| Compound | Space group | Method | Result |
|---|---|---|---|
| RuSi2 | Fm-3m | DFT (LDA) | conventional cell volume 175.3 Å³; number of atoms in the cell 12 |
| PbSiC2 | #25 | rev-vdW-DF2 | volume of the conventional unit cell (4 atoms) 63.13 Å³ |
| CrFe4 | C2/m | DFT (PBEsol) | unit cell volume (Z = 2) 108.9 Å³ |
| niobium selenide (NbSe) | #109 | r²SCAN+rVV10 | unit-cell volume 141.6 Å³; number of formula units Z 4; volume per atom 17.70 Å³ |
| Li4Tl2ICl5 | I-42m | hybrid DFT (HSE06) | volume of the unit cell (24 atoms) 614.8 Å³ |
| gold mercury indium sulfide (AuHg2InS4) | #8 | DFT (r2SCAN) | unit cell volume (16 atoms) 405.8 Å³ |
| AlB2-type ThSi2 | - | SevenNet-0 (machine-learned potential) | unit cell volume 61.45 Å³; number of formula units Z 1; volume per atom 20.48 Å³ |
| Fe3Pt5Al | C2 | DFT (r2SCAN) | unit cell volume (18 atoms) 256.9 Å³ |